First-principles data

When Sr3Ca2Bi3 (space group P63/mcm, hexagonal) is calculated with r²SCAN+rVV10, the mean Bader charge (Sr) is 1.26 e, the mean Bader charge (Ca) is 1.36 e and the mean Bader charge (Bi) is -2.06 e.

When a Dy dopant on a Hf site in CdI2-type hafnium disulfide (under the most favorable growth conditions for the defect) is calculated with r²SCAN+rVV10 with HSE06 band edges, the formation energy with Fermi level at valence band top (charge 0) is 1.81 eV and the formation energy with Fermi level at valence band top (charge -1) is 1.84 eV.

When Sr3Bi2O (space group Cmcm, orthorhombic) is calculated with r²SCAN+rVV10, for the best-conducting or the mean polarisation, the energy of the lowest plasmon for the best-conducting or the mean polarisation is 2.54 eV.

We ran r²SCAN+rVV10 on Ag2GeSe2S (space group Cmc21, orthorhombic) and found that its volume is 23.9 Å³/atom.

When a Nb0.7Zr0.3O2.35/GaN stack is calculated with r²SCAN with hybrid band edges (remark: a learned potential made the glass; this method failed a lab check: barrier for electrons), the electron barrier is 0.908 eV.

We ran HSE06 on a pair made of a Mg dopant on a Hf site and a Si dopant on a Hf site in polar orthorhombic hafnium oxide (space group Pca21, orthorhombic) (remark: the host may rearrange around Mg_Hf–Si_Hf(0); shallow levels aren't counted) and found that its highest stable charge is 0 e.

When KGdHgS3 (space group Cmcm, orthorhombic) is calculated with r²SCAN+rVV10, the Neel temperature is 2.5 K, the mean field temperature is 7.0 K, the Curie Weiss temperature is -7.9 K, the magnon bandwidth is 0.52 meV and the fastest magnon speed is 0.27 km/s.

We ran r²SCAN on CaAgGa4 (space group Cmcm, orthorhombic) and found that its states at the Fermi level is 0.24 per eV per atom.

When FrIO3 (space group R3m, rhombohedral) is calculated with r²SCAN, the formation energy is -0.98 eV/atom.

When Ag2CuFeF7 (space group C2/c, monoclinic) is calculated with HSE06, the calculated least direct gap is 3.11 eV.

When NiRhAl2 (space group Pmma, orthorhombic) is calculated with r²SCAN, the electrons per atom (filled shells, Ni 3d) is 9.0, the band centre from the Fermi level (filled shells, Ni 3d) is -2.29 eV, the electrons per atom (filled shells, Rh 4d) is 8.5, the band centre from the Fermi level (filled shells, Rh 4d) is -3.44 eV, the electrons per atom (filled shells, Al 3p) is 2.2 and the band centre from the Fermi level (filled shells, Al 3p) is -4.57 eV.

We ran OFR2 on ScAuAg (space group I4mm, tetragonal) (uniaxial [110] strain of -2%) and found that its density of states within about 0.2 eV of the Fermi level is 0.352 states/eV per atom, its mean Fermi velocity is 5.579 10⁵ m/s, its energy relative to the unstrained cell is 4.454 meV/atom and its uniaxial stress, positive in tension is -3.926 GPa.

When Ta3N5 (011) covered by Sb (0001) is calculated with r²SCAN+rVV10 (remark: this method failed its lab check), the work of separation is 0.42 J/m², the work of adhesion (at most twice the metal's surface energy) is 0.42 J/m² and the contact angle is 67 degrees.

When CaBe2Te2 (space group R-3m, rhombohedral) is calculated with r²SCAN+rVV10, the density is 4.42 g/cm³, the energy above competing phases is 452 meV/atom, the cohesive energy is 3.50 eV/atom and the states at Fermi level is 0.07 per eV per atom.

When CaCoGeO4 (space group Pnma) is calculated with HSE06, the sizes of the largest moments within atomic spheres (Co) is 2.65 μB.

We ran r²SCAN+U on K2SrNp2O7 (space group I4/mmm, tetragonal) and found that its energy above hull is 48 meV/atom and its density is 6.09 g/cm³.

When GdNi4In (space group F-43m, cubic) (lattice fixed to that of UNi4In) is calculated with PBEsol, the mean distance to the nearest neighbour is 2.574 Å and the mean distance from the Gd site to its 16 nearest neighbours is 2.902 Å.

When AmZn5 (space group P6/mmm, hexagonal) is calculated with r²SCAN, the absorption of a small sphere in water (400 to 700 nm) is 12 μm²/μm³ and the absorption of a small sphere in water (700 to 1350 nm) is 5.2 μm²/μm³.

When Pb2ZnO2Br2 (space group C2/m, monoclinic) is calculated with r²SCAN+rVV10, the electron mass (along a) is 0.28 m_e, the electron mass (along b) is 0.41 m_e and the electron mass (normal to the ab plane) is 1.3 m_e.

When MgRhBi (space group F-43m, cubic) is calculated with r²SCAN, the plasma frequency is 6.25 eV, the rms Fermi velocity is 7.39 ×10⁵ m/s and the resistivity times mean free path is 9.47 ×10⁻¹⁶ Ω m².

When Co2ZnAl3 (space group P4/mmm, tetragonal) is calculated with r²SCAN, the shear modulus is 83.3 GPa, the Young's modulus is 209 GPa, the Poisson ratio is 0.25, the density is 5.84 g/cm³, the hydrostatic bulk modulus is 140 GPa and the universal anisotropy index is 0.76.

We ran r²SCAN on Cu4ZnIn (space group F-43m, cubic) and found that its colour CIELAB (L*) is 85, its colour CIELAB (a*) is 3, its colour CIELAB (b*) is -1 and its colour CIELAB (C*) is 3.

We ran GW (G0W0@PBE) on CsHf2N3 (space group P-3m1) and found that its calculated smallest direct gap is 2.589 eV.

When Na4MgNi4O10 (space group P1, triclinic) is calculated with r²SCAN+U, the effective density of valence states at 300 K is 5.8e+20 per cm³, the distance to the next valence band of its spin is 0.12 eV and the distance to the valence top of the other spin is 0.84 eV.

When conduction-band electrons in Cs2SrV4O12 (space group P4/mmm, tetragonal) is calculated with r²SCAN+SOC, the highest power factor over relaxation time (300 K) is 5.1 ×10¹⁰ W/(m K² s), the highest power factor over relaxation time (600 K) is 9.5 ×10¹⁰ W/(m K² s) and the highest power factor over relaxation time (900 K) is 11 ×10¹⁰ W/(m K² s).

When TiNbMo4 (space group Cmmm) is calculated with r²SCAN, the width of hyperbolic range is 0.00 eV and the mean interband ε2 from 800 to 2500 nm is 44.

When RhPtCu4 (space group P4/mmm, tetragonal) is calculated with r²SCAN+SOC, the density of states within about 0.2 eV of the Fermi level is 0.737 states/eV per atom.

When the (0001) surface of Fe6Ga (space group R-3m) (11.4 Å film) is calculated with HISS (remark: doubtful: the cells may be in different spin or electronic states, so their differences needn't come from the stated change), the work function is 3.60 eV.

When conduction-band electrons in Ba2YScS5 (space group Cmc21, orthorhombic) is calculated with r²SCAN+SOC, the highest power factor over relaxation time (300 K) is 3.6 ×10¹⁰ W/(m K² s), the highest power factor over relaxation time (600 K) is 10 ×10¹⁰ W/(m K² s) and the highest power factor over relaxation time (900 K) is 16 ×10¹⁰ W/(m K² s).

When ScSbSe3 (space group P21/m, monoclinic) is calculated with r²SCAN+SOC (remark: The undoped crystal's own electrons and holes change the coefficient by 10 μV/K or more up to 10¹⁸ per cm³ at 900 K, and the second set's often at heavier doping and lower temperature too. Those values hang on the gap, and on giving electrons and holes the same relaxation time. r2SCAN usually makes a gap too narrow. HSE06 gives these bands a gap of 1.08 eV), the undoped Seebeck coefficient (600 K) is 127 μV/K and the undoped Seebeck coefficient (900 K) is 102 μV/K.

When Gd4Cr4O11 (space group P1, triclinic) is calculated with HSE06, the calculated least direct gap is 2.63 eV.

When Hf2ZnAs (space group P21/m, monoclinic) is calculated with r²SCAN, the interband ε2 (0.5 eV) is 31, the interband ε2 (0.75 eV) is 21, the interband ε2 (1 eV) is 21, the interband ε2 (1.25 eV) is 20, the interband ε2 (1.5 eV) is 21 and the interband ε2 (2 eV) is 18.